Compound  Symmetry  Functional  Conventional cell volume [Å³]  Number of atoms in the cell  Volume per atom [Å³]
GeSb2Se4  I-4m2  vdW-DF3-opt1  361.5  14  25.82